Within r²SCAN+rVV10, cubic RbBr (100) grown on tetragonal Ca₂ZnN₂ (001) is found to have a work of separation of 0.286 J m⁻², a shortest film–substrate distance of 3.22 Å and a dipole potential step across the interface of -0.301 eV.

Within r²SCAN+rVV10, hexagonal TaB₂ (0001) grown on monoclinic Ta₂O₅ (100) (remark: this method failed a lab check: work of separation) is found to have a work of separation of 2.67 J m⁻².

rhombohedral LaAlO₃ (112̄0) grown on tetragonal CuGaS₂ (110) was studied in r²SCAN+rVV10, where its work of separation equals 1.34 J m⁻², its shortest film–substrate distance equals 1.89 Å and its dipole potential step across the interface equals -1.33 eV.

Mo-terminated Mo₃Si (001) (A15 structure) covered by Os (0001) was studied in r²SCAN+rVV10, where its work of separation equals 4.14 J m⁻², its Wad (capped at 2γ_metal) equals 4.14 J m⁻², its equilibrium wetting angle θeq equals 82 ° and its interface spacing equals 1.80 Å.